Simulation summary

V2InN (space group P63/mmc) by DFT-PBEsol -> volume of the conventional unit cell (8 atoms) 102.2 Å³
NaVCl6 (space group R-3) by DFT-PBEsol (remark: doubtful: two programs disagree under PBEsol) -> volume of the conventional unit cell (hexagonal axes) 621.2 Å³, number of atoms in the cell 24
La2Ge2VN5 (space group C2) by DFT (r2SCAN) -> volume of the conventional unit cell 328.8 Å³, number of atoms in the cell 20
D024 ZrPd3 (space group P63/mmc) by DFT-PBEsol -> volume of the conventional unit cell 250.3 Å³, number of formula units Z 4
Ti4Mn2Si5 (space group Ibam) by DFT (r2SCAN) -> volume of the conventional unit cell 606.3 Å³, number of atoms in the cell 44, volume per atom 13.78 Å³
Heusler Pd2TiSn (space group Fm-3m) by revPBE+D3 -> volume of the conventional unit cell (Z = 4) 255.2 Å³
Be2SeTe (space group P-4m2) by DFT-PBEsol -> volume of the conventional unit cell 77.52 Å³, number of atoms in the cell 4
orthorhombic LaInO3 by DFT (r2SCAN) -> volume of the conventional unit cell (20 atoms) 281.4 Å³, volume per atom 14.07 Å³
InAg7O4 (space group C2/m) by DFT-PBE -> volume of the conventional unit cell (24 atoms) 462.6 Å³, volume per atom 19.27 Å³
Sc2SeS (space group R3m) by DFT (r2SCAN) -> volume of the conventional unit cell (hexagonal axes) 228.5 Å³, number of atoms in the cell 12
Hf2RuAl3 (space group P63/mmc) by rSCAN -> volume of the conventional unit cell (Z = 2) 199.3 Å³, volume per atom 16.61 Å³
MnOs2O8 (space group P-1) by r²SCAN+rVV10 -> volume of the conventional unit cell 139.3 Å³, number of formula units Z 1
CsGeSe2 (space group C2/m) by r²SCAN+rVV10 -> volume of the conventional unit cell 562.9 Å³, number of formula units Z 4
FeB-type LaSi by DFT (r2SCAN) -> volume of the conventional unit cell 206.9 Å³, number of atoms in the cell 8
MnFe3 (space group P2/m) by PET-OMat-S (machine-learned potential) -> volume of the conventional unit cell 44.74 Å³, number of formula units Z 1
MoCrIr2 (space group P4/mmm) by DFT (r2SCAN) -> volume of the conventional unit cell (4 atoms) 56.96 Å³